Calculated properties

Formula & Symmetry & Functional & Unit-cell volume (Z = 2) [Å³] & Volume per atom [Å³] \\
\hline
defect chalcopyrite ZnGa2S4 & I-4 & PET-MAD-S 1.6 (machine-learned potential) & 293.4 & 20.96 \\